When H_i in S3 Zr1 (Cmcm, orthorhombic) is calculated with HSE, the (+1/-1) defect level above the top of the valence band is 1.17 eV and the (+1/-1) defect level below the bottom of the conduction band is 0.65 eV.

When V_La in Ag1 La3 S7 Si1 (P63, hexagonal) is calculated with HSE, the (-1/-3) defect level above the top of the valence band is 1.21 eV and the (-1/-3) defect level below the bottom of the conduction band is 1.59 eV.

When H_i in Ca2 O3 Sr1 (P-3m1, trigonal) is calculated with r²SCAN with HSE06 band edges, the (+1/-1) defect level above the top of the valence band is 3.45 eV and the (+1/-1) defect level below the bottom of the conduction band is 1.56 eV.

We ran r²SCAN with HSE06 band edges on Br_i in Br2 F1 La2 N1 (Ibam, orthorhombic) and found that its (+1/-1) defect level above the top of the valence band is 1.23 eV and its (+1/-1) defect level below the bottom of the conduction band is 2.54 eV.

We ran r²SCAN with HSE06 band edges on Er on Cu's site in Cu2S (P43212) (remark: further charges may be stable; 4f levels left out) and found that its (+2/0) defect level above the top of the valence band is 1.47 eV and its (+2/0) defect level below the bottom of the conduction band is 0.26 eV.

We ran HSE on H_i in ordered Hg0.5Cd0.5S (Pna21, orthorhombic) and found that its (+1/0) defect level above the top of the valence band is 1.32 eV and its (+1/0) defect level below the bottom of the conduction band is 0.00 eV.

We ran DD-RSH-CAM on Zr_La in B3 Ca4 La1 O10 (Cm, monoclinic) and found that its (+1/0) defect level above the top of the valence band is 6.79 eV, its (+1/0) defect level below the bottom of the conduction band is 1.27 eV, its (0/-1) defect level above the top of the valence band is 7.38 eV, its (0/-1) defect level below the bottom of the conduction band is 0.67 eV, its (-1/-2) defect level above the top of the valence band is 7.54 eV and its (-1/-2) defect level below the bottom of the conduction band is 0.52 eV.

When V_S in Cd4 S1 Se2 Te1 (I-42m, tetragonal) is calculated with DD-RSH-CAM, the (+2/0) defect level above the top of the valence band is 1.23 eV and the (+2/0) defect level below the bottom of the conduction band is 0.78 eV.

When P_Si in low clinoenstatite MgSiO3 (crystallographic site 4e, x/a = 0.05, y/b = 0.16, z/c = 0.82) is calculated with HSE, the (+1/-1) defect level above the top of the valence band is 4.90 eV and the (+1/-1) defect level below the bottom of the conduction band is 1.84 eV.

We ran r²SCAN with HSE06 band edges on V_Ca in Ca1 O12 S3 Zr1 (R3c, rhombohedral) and found that its (-1/-2) defect level above the top of the valence band is 2.81 eV and its (-1/-2) defect level below the bottom of the conduction band is 3.09 eV.

When N_O in Ca1 Ge1 Li2 O4 (I-42m, tetragonal) is calculated with DD-RSH-CAM, the (+1/0) defect level above the top of the valence band is 2.97 eV, the (+1/0) defect level below the bottom of the conduction band is 5.22 eV, the (0/-1) defect level above the top of the valence band is 4.37 eV and the (0/-1) defect level below the bottom of the conduction band is 3.82 eV.

When a nearest-neighbor Li_i–C_O pair in beta-Ga2O3 (C2/m, monoclinic) is calculated with r²SCAN (remark: the host may rearrange around C_O–Li_i(+3); the host may rearrange around C_O–Li_i(+4)), the (+4/+3) defect level above the top of the valence band is 0.85 eV.

When Li_Zn in Bi1 P1 Sr2 Zn1 (P21/m, monoclinic) is calculated with r²SCAN+rVV10 with HSE06 band edges, the (0/-1) defect level above the top of the valence band is 0.01 eV and the (0/-1) defect level below the bottom of the conduction band is 0.83 eV.

We ran r²SCAN+rVV10 with HSE06 band edges on C_Sb in Cd1 P1 Sb1 Sn1 (Cc, monoclinic) and found that its (0/-1) defect level above the top of the valence band is 0.02 eV and its (0/-1) defect level below the bottom of the conduction band is 0.57 eV.

When vanadium on the indium site in Ag1 In2 Sb1 Te2 (Cmc21, orthorhombic) is calculated with HSE, the (0/-1) defect level above the top of the valence band is 0.38 eV and the (0/-1) defect level below the bottom of the conduction band is 0.09 eV.

We ran r²SCAN with HSE06 band edges on H_i in X2-Lu2SiO5 and found that its (+1/-1) defect level above the top of the valence band is 4.02 eV and its (+1/-1) defect level below the bottom of the conduction band is 2.23 eV.

We ran DD-RSH-CAM on N_O in Sr2MgGe2O7 melilite (multiplicity 2, Wyckoff letter c, fractional position 0, 0.5, 0.82) and found that its (+3/+2) defect level above the top of the valence band is 1.04 eV, its (+3/+2) defect level below the bottom of the conduction band is 6.70 eV, its (0/-1) defect level above the top of the valence band is 4.05 eV and its (0/-1) defect level below the bottom of the conduction band is 3.69 eV.

We ran r²SCAN+rVV10 with HSE06 band edges on Se_P in In1 P1 (remark: further charges may be stable) and found that its (+1/0) defect level above the top of the valence band is 1.41 eV and its (+1/0) defect level below the bottom of the conduction band is 0.01 eV. Experimentally, In1 P1 (F-43m) has a defect level below the conduction band of 7 meV, or 0.007 eV (for Se, donor).

When Zn_i in O4 Sb2 Zn1 (P42/mbc, tetragonal) is calculated with r²SCAN with HSE06 band edges (remark: further charges may be stable), the (+2/0) defect level above the top of the valence band is 2.02 eV and the (+2/0) defect level below the bottom of the conduction band is 1.60 eV.

When C on Si's site next to Ti on Si's site in beta-Si3N4 (P63/m) is calculated with r²SCAN (remark: some electrons of C_Si–Ti_Si(-4) may be the host's own; C_Si–Ti_Si(-4) may not be converged), the (-3/-4) defect level above the top of the valence band is 4.60 eV.

We ran HSE on V_Ca in olivine-type Ca2GeO4 (at (0, 0, 0), Wyckoff 4a) (remark: further charges may be stable) and found that its (+2/+1) defect level above the top of the valence band is 0.74 eV, its (+2/+1) defect level below the bottom of the conduction band is 4.75 eV, its (+1/-1) defect level above the top of the valence band is 1.47 eV, its (+1/-1) defect level below the bottom of the conduction band is 4.02 eV, its (-1/-2) defect level above the top of the valence band is 1.61 eV and its (-1/-2) defect level below the bottom of the conduction band is 3.88 eV.

We ran DD-RSH-CAM on N_S in Ag1 Nb1 Rb2 S4 (Fddd, orthorhombic) (remark: further charges may be stable) and found that its (0/-1) defect level above the top of the valence band is 1.51 eV and its (0/-1) defect level below the bottom of the conduction band is 2.71 eV.

We ran r²SCAN with HSE06 band edges on Cu vacancy in CuAuGa2O4 (P-6m2) and found that its (0/-1) defect level above the top of the valence band is 0.06 eV and its (0/-1) defect level below the bottom of the conduction band is 1.43 eV.

We ran HSE on Ag_i in a-HfO2 (site average) (remark: this method failed its lab check; a learned potential made the glass) and found that its (0/-1) defect level above the top of the valence band is 4.01 eV, its (0/-1) defect level below the bottom of the conduction band is 1.60 eV, its (+1/-1) defect level above the top of the valence band is 4.24 eV and its (+1/-1) defect level below the bottom of the conduction band is 1.38 eV.

When In_Ca in Ca1 F8 In2 (C2/m, monoclinic) is calculated with HSE (remark: further charges may be stable), the (+1/-1) defect level above the top of the valence band is 6.12 eV and the (+1/-1) defect level below the bottom of the conduction band is 0.78 eV.

When Er_Sr in orthorhombic Sr2Si (multiplicity 4, Wyckoff letter c, fractional position 0.15, 0.25, 0.58) is calculated with HSE (remark: further charges may be stable; 4f levels left out), the (+1/0) defect level above the top of the valence band is 0.82 eV and the (+1/0) defect level below the bottom of the conduction band is 0.00 eV.

When La_Hg in ordered Mg0.5Hg0.5Se (P-4m2, tetragonal) is calculated with r²SCAN+rVV10 with HSE06 band edges, the (+1/0) defect level above the top of the valence band is 1.50 eV and the (+1/0) defect level below the bottom of the conduction band is 0.01 eV.

We ran HSE on interstitial Be in Cd3BeS4 (I-42m) (remark: further charges may be stable) and found that its (+2/+1) defect level above the top of the valence band is 2.56 eV, its (+2/+1) defect level below the bottom of the conduction band is 0.14 eV, its (+1/0) defect level above the top of the valence band is 2.67 eV and its (+1/0) defect level below the bottom of the conduction band is 0.04 eV.

When Cl on O's site in amorphous SrTiO3 (mean over sites) is calculated with r²SCAN (remark: the same calculation in HSE06 failed its lab check; a learned potential made the glass), the (+1/0) defect level above the top of the valence band is 3.17 eV, the (0/-1) defect level above the top of the valence band is 3.53 eV and the (+1/-1) defect level above the top of the valence band is 3.35 eV.

When Nb_Si in As1 Mg2 P3 Si2 (C2, monoclinic) is calculated with DD-RSH-CAM, the (+1/0) defect level above the top of the valence band is 0.88 eV, the (+1/0) defect level below the bottom of the conduction band is 1.21 eV, the (0/-1) defect level above the top of the valence band is 1.84 eV and the (0/-1) defect level below the bottom of the conduction band is 0.25 eV.

We ran r²SCAN with HSE06 band edges on Al vacancy in Ag2Al2Se3S (C2) and found that its (-1/-2) defect level above the top of the valence band is 1.23 eV and its (-1/-2) defect level below the bottom of the conduction band is 1.28 eV.

We ran HSE on F_i in Ac1 F6 Sc1 (R-3, rhombohedral) and found that its (+1/0) defect level above the top of the valence band is 0.95 eV, its (+1/0) defect level below the bottom of the conduction band is 8.08 eV, its (0/-1) defect level above the top of the valence band is 2.35 eV and its (0/-1) defect level below the bottom of the conduction band is 6.69 eV.